Computed values

Q: What does r2SCAN+rVV10, against HSE06's band edges give for P on S's site in Cd2SiS4 (space group I-42m)?
A: The position of the defect's donor level below E_CBM is 2.22 eV, the acceptor charge transition level referenced to the VBM is 1.54 eV, the depth of the deepest CTL from the closest band edge is 1.54 eV, the acceptor-related emission peak energy is 1.07 eV and the classical energy barrier to non-radiative capture at the defect is 0.42 eV.